orthorhombic GaZn₃La₂ [Fmmm] by DFT-r2SCAN → real relative permittivity (n² − k²) at 633 nm -2.9, imaginary part of the dielectric constant at a wavelength of 633 nm 16